Crystal, Space group, Case, Method, Remark, Thermoelectric power at 300 K and a carrier density of 1e+18 cm⁻³ [μV K⁻¹], Thermoelectric power at 300 K and a carrier density of 1e+19 cm⁻³ [μV K⁻¹], Thermoelectric power at 300 K and a carrier density of 1e+20 cm⁻³ [μV K⁻¹], Thermoelectric power at 300 K and a carrier density of 1e+21 cm⁻³ [μV K⁻¹]
CaSn(PO₄)₂, C2/m, electron transport, r²SCAN + SOC, -, -446, -252, -93, -27
spinel HgAl₂Se₄, -, valence-band holes, r²SCAN + SOC, "The undoped crystal's own electrons and holes change the coefficient by 10 μV/K or more up to 10¹⁸ per cm³ at 900 K, and the second set's often at heavier doping and lower temperature too. Those values hang on the gap, and on giving electrons and holes the same relaxation time. r2SCAN usually makes a gap too narrow. HSE06 gives these bands a gap of 1.27 eV", 588, 392, 214, 75
hexagonal La2O2S, P-3m1, holes, HSE06 + SOC, -, 573, 377, 198, 78
ordered In₀.₅Ga₀.₅N, Pmc2₁, valence-band holes, HSE06 + SOC, -, 502, 308, 142, 73
SnNb3S6, P6322, electrons, HSE06 + SOC, -, 12, 12, 12, 15
AgPS, Pnma, holes, r²SCAN + SOC, "The undoped crystal's own electrons and holes change the coefficient by 10 μV/K or more up to 10¹⁹ per cm³ at 600 K and up to 10²⁰ at 900 K, and the second set's often at heavier doping and lower temperature too. Those values, of which some even have their sign reversed, hang on the gap, and on giving electrons and holes the same relaxation time. r2SCAN usually makes a gap too narrow. HSE06 gives these bands a gap of 0.89 eV", 417, 228, 81, 27
tetragonal lutetium digermanate, -, valence-band holes, r²SCAN + SOC, "The holes are so heavy that they may hop rather than move in bands, which the calculation assumes", 759, 560, 363, 172
CaSn₄Te₅, Immm, electron transport, r²SCAN + SOC, "The undoped crystal's own electrons and holes change the coefficient by 10 μV/K or more up to 10¹⁸ per cm³ at 600 K and up to 10¹⁹ at 900 K, and the second set's often at heavier doping and lower temperature too. Those values, of which some even have their sign reversed, hang on the gap, and on giving electrons and holes the same relaxation time. r2SCAN usually makes a gap too narrow. HSE06 gives these bands a gap of 0.40 eV", -319, -181, -93, -43